{"formula": "NiFeSi2", "sg": "P21", "xc": "r2SCAN meta-GGA", "unit cell volume [Å³]": 172.5, "number of atoms in the cell": 16}
{"formula": "HfZr2TiSe8", "sg": "P-42m", "xc": "MACE-MPA-0 (machine-learned potential)", "conventional cell volume [Å³]": 284.2, "number of formula units Z": 1}
{"formula": "LaSbO4", "sg": "Cmmm", "xc": "DFT-LDA", "unit-cell volume (12 atoms) [Å³]": 172.6}
{"formula": "Ga3SbSe2Br2", "sg": "Imm2", "xc": "r2SCAN+rVV10", "unit-cell volume (16 atoms) [Å³]": 455.7, "volume per atom [Å³]": 28.48}
{"formula": "BeCo2Ti3O", "sg": "Fd-3m", "xc": "r2SCAN meta-GGA", "unit cell volume [Å³]": 1269, "number of formula units Z": 16}
{"formula": "CoThP", "sg": "P63/mmc", "xc": "r2SCAN meta-GGA", "conventional cell volume [Å³]": 108.0, "number of formula units Z": 2, "volume per atom [Å³]": 18.00}
{"formula": "ZnHgO2", "sg": "P3m1", "xc": "vdW-DF-cx", "unit cell volume (12 atoms) [Å³]": 167.3, "volume per atom [Å³]": 13.94}
{"formula": "Ga2PtLi", "sg": "Fm-3m", "xc": "r2SCAN meta-GGA", "cell volume V (16 atoms) [Å³]": 227.4, "volume per atom [Å³]": 14.21}